Calculated properties

tetragonal tin dioxide (100)/orthorhombic disilicon dinitride oxide (110) heterojunction by r²SCAN+rVV10 with HSE06 band edges => valence offset (film less substrate) -1.12 eV, conduction offset (film less substrate) -4.91 eV
tetragonal magnesium fluoride (100)/cubic germanium(100) heterojunction by r²SCAN+rVV10 with HSE06 band edges => valence offset (film less substrate) -6.69 eV, conduction offset (film less substrate) 2.27 eV
tetragonal Si3Ge(112) [diamond structure (110)]/tetragonal AlGaAs2(112) [zincblende (110)] heterojunction by r²SCAN+rVV10 (remark: not checked against measurements) => valence offset (film less substrate) 0.34 eV, conduction offset (film less substrate) -0.58 eV
monoclinic lead sesquioxide (100)/cubic sodium sulfide (110) heterojunction by r²SCAN+rVV10 with HSE06 band edges => valence offset (film less substrate) -0.703 eV, conduction offset (film less substrate) -2.30 eV
stannite Cu2CdGeTe4(001)/cubic silicon(100) heterojunction by r²SCAN+rVV10 with HSE06 band edges => valence offset (film less substrate) 0.45 eV, conduction offset (film less substrate) -0.14 eV
hexagonal silicon nitride (10-10)/orthorhombic potassium niobate (010) heterojunction by r²SCAN+rVV10 with HSE06 band edges => valence offset (film less substrate) 1.64 eV, conduction offset (film less substrate) 4.14 eV
trigonal magnesium bromide (0001)/rhombohedral RbLaSe2(0001) heterojunction by r²SCAN+rVV10 with HSE06 band edges => valence offset (film less substrate) -5.13 eV, conduction offset (film less substrate) -2.54 eV
P42/mbc PdSe(100) on Fm-3m Mg2Si(111) by r²SCAN+rVV10 with HSE06 band edges => valence offset (film less substrate) -0.452 eV, conduction offset (film less substrate) -0.0813 eV
orthorhombic indium(I) iodide (010)/trigonal silica(01-11) heterojunction by r²SCAN+rVV10 with HSE06 band edges => valence offset (film less substrate) 4.20 eV, conduction offset (film less substrate) -2.25 eV
trigonal calcium iodide (0001)/cubic zinc sulfide (110) heterojunction by r²SCAN+rVV10 with HSE06 band edges => valence offset (film less substrate) -0.194 eV, conduction offset (film less substrate) 0.681 eV
P21/c Ag2SiS3(10-1) on P-3m1 La2O3(0001) by r²SCAN+rVV10 with HSE06 band edges => valence offset (film less substrate) 0.889 eV, conduction offset (film less substrate) -1.88 eV
cubic germanium(111)/CaFe2O4-type strontium yttrium oxide (001) heterojunction by r²SCAN+rVV10 with HSE06 band edges => valence offset (film less substrate) 3.10 eV, conduction offset (film less substrate) -1.53 eV
hexagonal tungsten disulfide (0001)/trigonal silicon nitride (10-10) heterojunction by r²SCAN+rVV10 with HSE06 band edges => valence offset (film less substrate) 0.210 eV, conduction offset (film less substrate) -4.43 eV
cubic CsHgF3(100)/orthorhombic barium germanate (001) heterojunction by r²SCAN+rVV10 with HSE06 band edges => valence offset (film less substrate) 0.191 eV, conduction offset (film less substrate) -2.98 eV
I41/a ZrGeO4(103) on Fddd RuAl2(111) by r²SCAN+rVV10 with HSE06 band edges => valence offset (film less substrate) -4.14 eV, conduction offset (film less substrate) 1.09 eV
ilmenite-type calcium stannate (10-14)/tetragonal calcium hydride iodide (001) heterojunction, coincidence cell 2 by r²SCAN+rVV10 with HSE06 band edges => valence offset (film less substrate) -0.898 eV, conduction offset (film less substrate) -0.00875 eV
F-43m ScPtSb(110) on F-43m ScAuSn(110) by r²SCAN+rVV10 with HSE06 band edges => valence offset (film less substrate) -0.126 eV, conduction offset (film less substrate) 0.495 eV
cubic zinc selenide (110)/tetragonal Cs2HgO2(110) heterojunction by r²SCAN+rVV10 with HSE06 band edges => valence offset (film less substrate) 1.09 eV, conduction offset (film less substrate) 0.02 eV
tetragonal tristrontium silicate (101)/cubic indium antimonide (110) heterojunction by r²SCAN+rVV10 with HSE06 band edges => valence offset (film less substrate) -2.71 eV, conduction offset (film less substrate) 2.81 eV
cubic gallium antimonide (100)/cubic rubidium fluoride (100) heterojunction by r²SCAN+rVV10 with HSE06 band edges => valence offset (film less substrate) 4.75 eV, conduction offset (film less substrate) -2.38 eV
Ia-3 In2O3(110) on F-43m SiC(110) by r²SCAN+rVV10 with HSE06 band edges => valence offset (film less substrate) -1.87 eV, conduction offset (film less substrate) -1.49 eV
cubic boron phosphide (110)/orthorhombic calcium titanate (001) heterojunction by r²SCAN+rVV10 with HSE06 band edges => valence offset (film less substrate) 3.49 eV, conduction offset (film less substrate) 1.51 eV
monoclinic hafnium oxide (11-1)/tetragonal tristrontium silicate (101) heterojunction by r²SCAN+rVV10 with HSE06 band edges => valence offset (film less substrate) -0.231 eV, conduction offset (film less substrate) -0.177 eV
silica(100) (P41212)/orthorhombic scandium aluminate (100) heterojunction by r²SCAN+rVV10 with HSE06 band edges => valence offset (film less substrate) -1.73 eV, conduction offset (film less substrate) -0.711 eV
cubic potassium chloride (100)/cubic tin telluride (100) heterojunction by r²SCAN+rVV10 with HSE06 band edges => valence offset (film less substrate) -3.91 eV, conduction offset (film less substrate) 2.43 eV
cubic strontium sulfide (100)/L-Mg2NF(001) heterojunction by r²SCAN+rVV10 with HSE06 band edges => valence offset (film less substrate) -0.266 eV, conduction offset (film less substrate) -0.522 eV
R3m Ga3PO7(11-20) on Immm CsS(010) by r²SCAN+rVV10 with HSE06 band edges => valence offset (film less substrate) -3.89 eV, conduction offset (film less substrate) -1.12 eV
cubic copper(I) bromide (110)/cubic cadmium sulfide (110) heterojunction by HSE (remark: not checked against measurements) => valence offset (film less substrate) 1.10 eV, conduction offset (film less substrate) 1.17 eV
rhombohedral In6WO12(12-3-1)/hexagonal molybdenum ditelluride (0001) heterojunction, coincidence cell 2 by r²SCAN+rVV10 with HSE06 band edges => valence offset (film less substrate) -2.67 eV, conduction offset (film less substrate) -0.158 eV
tetragonal copper aluminum disulfide (110)/rhombohedral lanthanum aluminate (11-20) heterojunction by r²SCAN+rVV10 with HSE06 band edges => valence offset (film less substrate) 2.50 eV, conduction offset (film less substrate) 0.390 eV
tetragonal silver gallium sulfide (110)/tetragonal copper aluminum disulfide (101) heterojunction by r²SCAN+rVV10 with HSE06 band edges => valence offset (film less substrate) -0.625 eV, conduction offset (film less substrate) -1.49 eV
I41/a CaWO4(001) on I4/mmm CaO2(001) by r²SCAN+rVV10 with HSE06 band edges => valence offset (film less substrate) -2.25 eV, conduction offset (film less substrate) -1.77 eV